Simulation summary

Pt₅RhBa₁₂ in C2/m
functional: r2SCAN+rVV10
remark: metallic, and in good metals electrons carry most of the heat
ratio of bulk to shear moduli (K/G): 2.38
longitudinal sound velocity: 2.04 km s⁻¹
S-wave velocity VS: 1.06 km s⁻¹
average sound velocity: 1.19 km s⁻¹
Debye temperature: 100 K
minimum lattice contribution to the thermal conductivity: 0.19 W/m-K

C12H10Br4Hg2N4 in P-1
functional: r2SCAN+rVV10
ratio of bulk to shear moduli (K/G): 2.39
longitudinal sound velocity: 2.36 km s⁻¹
S-wave velocity VS: 1.22 km s⁻¹
average sound velocity: 1.37 km s⁻¹
Debye temperature: 171 K
minimum lattice contribution to the thermal conductivity: 0.47 W/m-K

Cu₃RbSSe in P3m1
functional: r²SCAN
lowest q = 0 optical phonon frequency ν_opt (minus sign if imaginary): 67.72 cm^-1
mean clamped-ion dielectric constant: 5.173
direction-averaged n(0): 2.274

VCrO₃ in P1
functional: r2SCAN+U shifted to the HSE06 gap
index of refraction at 589 nm for light polarized 38° from the c-axis: 2.42
refractive index at 589 nm in a direction 44° from the b axis: 2.48
refractive index for 589 nm light polarised at an angle of 6° to the a-axis: 2.52